DFT results

TiCr2S6 (C2/m) by r²SCAN+rVV10 => volume per atom 17.8 Å³/atom
SrPd2Sn2 (I4/mmm) by r2SCAN => volume per atom 23.9 Å³/atom
HgZnSe2 (R3m) by r²SCAN+D3(BJ)-ATM => volume per atom 25.7 Å³/atom
PdC (P-3) by r²SCAN+rVV10 => volume per atom 11.8 Å³/atom